DFT results

Task: estimate the r²SCAN+rVV10 with HSE06 band edges result for H at an interstitial site (H$_{i}$) in Sn$_{2}$CdCaSe$_{4}$ [No. 10].
Answer: ε(−/+) − E$_{v}$ 0.17 eV and E$_{c}$ − ε(−/+) 0.10 eV

Task: estimate the PBE0 result for the Mg–O complex (Mg$_{Si}$–O$_{i}$) in beta-Si$_{3}$N$_{4}$ (remark: the host may rearrange around Mg_Si–O_i(-4); Mg_Si–O_i(-4) may not be converged; Mg_Si–O_i can rearrange into a lower defect).
Answer: ε(4−/2−) − E$_{v}$ 3.87 eV

Task: estimate the HSE06 result for Si vacancy in Ba2Si5N8 [Pmn21] (site 2a at 0 0.6 0.47).
Answer: ε(4−/3−) − E$_{v}$ 2.73 eV and E$_{c}$ − ε(4−/3−) 1.40 eV

Measurements on GaSb (F-43m) find a defect level above the valence band of 0.024 eV (for Zn, acceptor).
Task: estimate the HSE06 result for Zn replacing Ga (Zn$_{Ga}$) in 2H-GaSb.
Answer: ε(−/0) − E$_{v}$ 0.02 eV and E$_{c}$ − ε(−/0) 0.72 eV

Q: What does r2SCAN give for Ru at an interstitial site (Ru$_{i}$) in melt-quenched amorphous InGaZnO$_{4}$ (site-averaged) (remark: the same calculation in HSE06 failed its lab check; a learned potential made the glass; only 3 of 6 sites gave a value)?
A: The ε(0/+) − E$_{v}$ is 2.08 eV and the ε(0/2+) − E$_{v}$ is 2.13 eV.

Task: estimate the r²SCAN+rVV10 with HSE06 band edges result for a native Se interstitial (Se$_{i}$) in rocksalt BaSe [No. 225].
Answer: ε(+/2+) − E$_{v}$ 0.39 eV, E$_{c}$ − ε(+/2+) 2.42 eV, ε(0/+) − E$_{v}$ 0.42 eV, E$_{c}$ − ε(0/+) 2.38 eV, ε(2−/0) − E$_{v}$ 2.56 eV and E$_{c}$ − ε(2−/0) 0.25 eV

Q: What does r²SCAN+rVV10 with HSE06 band edges give for a vacancy on the Mg sublattice (V$_{Mg}$) in CdMg$_{2}$Te$_{3}$ [No. 9] (4a position with (x, y, z) = (0, 0.08, 0)) (remark: further charges may be stable)?
A: The ε(2−/−) − E$_{v}$ is 1.34 eV and the E$_{c}$ − ε(2−/−) is 1.37 eV.

Task: estimate the r²SCAN with HSE06 band edges result for Sr on the Sc site (Sr$_{Sc}$) in SrSc$_{2}$Se$_{4}$O$_{12}$ [No. 2] (1e site (0.5, 0.5, 0)) (remark: further charges may be stable).
Answer: ε(−/0) − E$_{v}$ 1.31 eV and E$_{c}$ − ε(−/0) 4.31 eV